crystal  symmetry  functional  remark  magnetic moment [μB/formula unit]
LiGeBO4  #82  r2SCAN+U  -  0.00
OsSbP  #14  r2SCAN  -  0.00
WZrSi  #129  r2SCAN  -  0.00
VRhCoNi  Pmmm  LDA  -  0.53
Y2Fe6Co9Al2  R-3m  r2SCAN  -  29.54
CdBa2As2  #36  r2SCANh  -  0.00
MoTa2CN2  #156  PBEsol  -  0.00
MnTi6Ge  #160  r2SCAN  -  0.00
WVO4  #13  r2SCANh  -  0.00
Cu2BiO4  #88  PBEsol  the magnetic order is undecided  0.41
CdBa2Sb2  #72  r2SCAN  -  0.00
ZrMnP  Pnma  r2SCAN  -  2.10
Al4As2S3  #5  r2SCAN  -  0.00
Pd3As  #86  HSE06  -  0.00
Pu3ZnK4O12  #229  r2SCAN+U  -  0.00
potassium tetraiodoaurate(III) (KAuI4)  #140  HSE06  -  0.00
NiCo4Ru  #38  PBEsol  another spin order may be lower  6.13
Ga3InGe2S2  #17  r2SCAN  -  0.00
NiPtRh4  #6  r2SCAN  another spin order may be lower  5.00
SnCoF6  #148  r2SCAN  -  0.00
SnPbGe2Te4  #8  HSE06  -  0.00
Zr8C3Se6  P21/m  r2SCAN  -  0.00
CuNi6Ir  #69  r2SCAN  another spin order may be lower  5.00
Ti4MoAl5  C2/m  r2SCAN  -  0.00